Simulation summary

At the BLYP level, a (11-20) film of SrGeF (about 8 Å thick (on the ordered crystal's own axes), with Sn for the outermost Ge) shows an E_vac − E_CBM of 2.59 eV.

When Ag2FeSiS4 (monoclinic) is measured, the density is 4.242 g/cm³ (single crystal, calculated from X-ray cell). According to r2SCAN meta-GGA, wurtz-kesterite Ag2FeSiS4 has a modulus of rigidity (G) of 18.2 GPa, an elastic modulus (E) of 50.1 GPa, a Poisson's coefficient ν of 0.37, a crystallographic density Dx of 4.26 g/cc, a bulk modulus (K) of 65.5 GPa and a universal elastic anisotropy (AU) of 0.26.

At the PET-OMat-S (machine-learned potential) level, Ni2CuAl3 [P-3m1] shows a lowest ω_opt(Γ) (< 0 if imaginary) of 117.4 cm^-1.

According to r2SCAN meta-GGA, MgZr2In3 [Cmmm] has a mean imaginary dielectric constant ε₂ due to interband transitions at wavelengths of 800 to 2500 nm of 22.

According to r2SCAN meta-GGA, Y3Pt2 [P4/mbm] has a colour parameter L* of 78, a redness (a*) of 1, a b* value of 9 and a C* of 9.

At the HSE06 hybrid DFT level, AuAlTe2 [I-42d] shows a magnetic moment of 0.00 μB/atom.

According to PBEsol+D3, CO2-III [Cmce] (+1.5% isotropic strain within the (010) plane) (remark: doubtful: the cell isn't fully relaxed) has an energy difference ΔE with respect to the unstrained lattice of 0.407 meV per atom and an average in-plane stress (tensile positive) of 0.211 GPa.

According to r²SCAN+U+rVV10 shifted to the HSE06 gap, SrFe2I8 [C2/m] has a calculated absorption onset relative to the band gap of 0.05 eV, an energy at which direct absorption first reaches 10 per micrometre of 2.36 eV, an α at 589 nm (direct transitions only) of 0.00 per μm and an ideal solar cell efficiency η (thickness L = 0.5 μm, direct absorption) of 18.4 %.

At the r2SCAN meta-GGA level, SrMg3Ga2 [Immm] shows a resistivity–mean free path product along the worst axis of 37.9 ×10⁻¹⁶ Ω m².

At the r2SCAN meta-GGA level, a Sc3Ga5O12(0 1 0) slab [Cm] shows a surface energy γ of 1.71 J m-2.

At the r²SCAN with HSE06 band edges level, a Bi vacancy in pucherite (BiVO4) (remark: further charges may be stable) shows a zero-phonon line (ZPL) for electron capture at q = +1 of 2.47 eV and a lattice relaxation energy for electron capture by the +1 charge state of 1.82 eV.

At the r²SCAN + SOC level, holes in BaZnBi2 [I4/mmm] (remark: The undoped crystal's own electrons and holes change the coefficient by 10 μV/K or more up to 10²⁰ per cm³ at 300 K, up to 10²¹ at 600 K and up to 10²¹ at 900 K, and the second set's often at heavier doping and lower temperature too. Those values, of which some even have their sign reversed, hang on the overlap, and on giving electrons and holes the same relaxation time. r2SCAN can close a real gap. HSE06 gives these bands no gap) shows a Seebeck coefficient α for a doping density of 1e+18/cm³ at 900 K of -19 μV K⁻¹, a Seebeck coefficient α for a doping density of 1e+19/cm³ at 900 K of -18 μV K⁻¹, a Seebeck coefficient α for a doping density of 1e+20/cm³ at 900 K of -10 μV K⁻¹ and a Seebeck coefficient α for a doping density of 1e+21/cm³ at 900 K of 34 μV K⁻¹.

According to r2SCAN meta-GGA, Y2FePdC [P4/mmm] has a plasma energy ħω_p of 3.42 eV, a root-mean-square Fermi velocity of 3.69 ×10⁵ m/s, a product of resistivity and mean free path of 17.0 ×10⁻¹⁶ Ω m², a minimum plasma energy ħω_p of 3.12 eV, a maximum plasma frequency of 3.94 eV and a ρ0λ along the best axis of 14.8 ×10⁻¹⁶ Ω m².

At the derived from HSE06, and from the study of doping limits (r²SCAN+rVV10, against HSE06's band edges) level, CdIn2SnAs4 [I-42m] shows a doping-limit window width of 0.71 eV.

According to r2SCAN meta-GGA, SrBiCuS3 [P21/m] has an avg. Bader charge (Sr) of 1.54 e, an avg. Bader charge (Bi) of 1.41 e, an avg. Bader charge (Cu) of 0.41 e and an avg. Bader charge (S) of -1.12 e.

According to LAK, BaCoNiAs2 [I-4m2] (remark: doubtful: it includes the strain energy of another functional's geometry) has a formation energy per atom of -0.58 eV/atom.